Calculated properties

Within MACE-MPA-0 (machine-learned potential), BaSrAl4O8 [P1] is found to have a unit cell volume of 209.4 Å³, a number of formula units Z of 1 and a volume per atom of 14.96 Å³.

Within PBE+D3, potassium zinc cyanide [Fd-3m, no. 227] is found to have a volume of the conventional unit cell (Z = 8) of 1964 Å³.

silver gallium telluride [Amm2, no. 38] was studied in SevenNet-l3i5 (machine-learned potential), where its unit-cell volume equals 1030 Å³ and its number of atoms in the cell equals 32.

Within DFT-PBEsol, wurtzite lithium fluoride is found to have a unit cell volume of 39.93 Å³ and a number of atoms in the cell of 4.

HfZr<sub>4</sub>C<sub>5</sub> [I4/mmm, no. 139] was studied in PET-OMat-S (machine-learned potential), where its volume of the conventional unit cell equals 259.0 Å³, its number of formula units Z equals 2 and its volume per atom equals 12.95 Å³.

Within DFT-r2SCAN, MgRu<sub>2</sub>Ge<sub>2</sub> [P4/mbm, no. 127] is found to have a unit-cell volume of 148.5 Å³, a number of atoms in the cell of 10 and a volume per atom of 14.85 Å³.

Within HSEsol, Li<sub>4</sub>BaSrTe<sub>4</sub> [P4/mmm, no. 123] is found to have a unit cell volume of 266.9 Å³, a number of formula units Z of 1 and a volume per atom of 26.69 Å³.

BaAg<sub>2</sub>HfTeS<sub>2</sub>Se [P1, no. 1] was studied in DFT-PBEsol, where its volume of the conventional unit cell (8 atoms) equals 214.4 Å³.

TaWTe<sub>4</sub> [P-6m2, no. 187] was studied in DFT (LDA), where its unit cell volume equals 146.2 Å³ and its number of formula units Z equals 1.

Within DFT-PBE, Na<sub>2</sub>LuIO<sub>6</sub> [Pc, no. 7] is found to have a volume of the unit cell (20 atoms) of 263.4 Å³.

Within DFT-r2SCAN, Ca<sub>3</sub>RuO<sub>5</sub> [P-1, no. 2] is found to have a cell volume V of 702.0 Å³, a number of formula units Z of 6 and a volume per atom of 13.00 Å³.

wurtzite aluminum antimonide [P6<sub>3</sub>mc, no. 186] was studied in DFT (LDA), where its unit cell volume (Z = 2) equals 113.8 Å³.

Within r²SCANh, palladium diselenide [C2/c, no. 15] is found to have a volume of the unit cell (Z = 4) of 252.8 Å³.

Within r²SCAN+D3(BJ)-ATM, Mo<sub>2</sub>SSe<sub>2</sub>Te [R3m, no. 160] is found to have a volume of the unit cell (hexagonal axes) of 379.8 Å³, a number of atoms in the cell of 18 and a volume per atom of 21.10 Å³.

Ir<sub>2</sub>Ni [Immm, no. 71] was studied in BEEF-vdW, where its conventional cell volume equals 80.98 Å³ and its number of atoms in the cell equals 6.

Be<sub>3</sub>Hg<sub>3</sub>SeTe<sub>5</sub> [P3m1, no. 156] was studied in PET-OMAD-S (machine-learned potential), where its conventional cell volume (12 atoms) equals 323.9 Å³ and its volume per atom equals 26.99 Å³.

Within BEEF-vdW, TaIr<sub>7</sub> [Fm-3m, no. 225] is found to have a unit cell volume (32 atoms) of 478.0 Å³.

CuTa<sub>2</sub>Sb<sub>3</sub> [P-4m2, no. 115] was studied in DFT-HSE06, where its conventional cell volume equals 117.2 Å³, its number of formula units Z equals 1 and its volume per atom equals 19.53 Å³.

Within DFT-r2SCAN, V<sub>6</sub>CoAs [Pm-3, no. 200] is found to have a cell volume (8 atoms) of 102.2 Å³.

Y<sub>6</sub>Ge<sub>2</sub>PS<sub>3</sub> [C2/m, no. 12] was studied in DFT-r2SCAN, where its volume of the unit cell equals 554.9 Å³ and its number of formula units Z equals 2.

Within DFT-r2SCAN, Fe<sub>2</sub>MnGe [Fm-3m, no. 225] is found to have a unit cell volume of 194.1 Å³, a number of atoms in the cell of 16 and a volume per atom of 12.13 Å³.

WNb2CN2 [P-6m2] was studied in MACE-MPA-0 (machine-learned potential), where its unit cell volume equals 64.42 Å³ and its number of formula units Z equals 1.

Pd<sub>6</sub>CoAl<sub>2</sub> [Fmmm, no. 69] was studied in PET-OMat-S (machine-learned potential), where its unit cell volume (36 atoms) equals 521.4 Å³.

niobium monoboride [Pnma, no. 62] was studied in DFT-r2SCAN, where its unit-cell volume (Z = 4) equals 91.50 Å³.

ZrNiH [Cmcm, no. 63] was studied in DFT-r2SCAN, where its volume of the conventional unit cell equals 137.4 Å³ and its number of formula units Z equals 4.

RhPdPt<sub>4</sub> [Fddd, no. 70] was studied in DFT-r2SCAN, where its unit-cell volume equals 720.5 Å³ and its number of formula units Z equals 8.

LiSnH<sub>3</sub> [P4mm, no. 99] was studied in MACE-MPA-0 (machine-learned potential), where its volume of the conventional unit cell equals 89.25 Å³ and its number of formula units Z equals 1.

gallium(III) arsenide [P6<sub>3</sub>/mmc, no. 194] was studied in GFN1-xTB (tight binding), where its cell volume V equals 79.19 Å³ and its number of formula units Z equals 2.

Within DFT (LDA), ordered Sb<sub>2</sub>Se<sub>0.5</sub>Te<sub>2.5</sub> [R-3m, no. 166] is found to have a unit cell volume (hexagonal axes, 30 atoms) of 912.0 Å³.

Within DFT (LDA), BaSrGa2Ge2 [P4mm] is found to have a unit cell volume of 154.3 Å³ and a number of formula units Z of 1.

Within DFT-r2SCAN, IrPtCu<sub>2</sub>Be<sub>4</sub> [I4/mmm, no. 139] is found to have a volume of the conventional unit cell (16 atoms) of 166.4 Å³.

ammonium tetrafluorogallate [I4/mcm, no. 140] was studied in r²SCAN+rVV10, where its conventional cell volume equals 344.4 Å³ and its number of formula units Z equals 4.